DFT results

compound; space group; method; spin-orbit split-off energy [eV]; valence-band spin-splitting energy [meV]; conduction-band spin splitting [meV]; k-linear conduction-band spin-splitting coefficient [eV Å]
ZnInAsTe; R3m; r²SCAN with spin–orbit coupling; 0.54; 0.00; 2; 0.47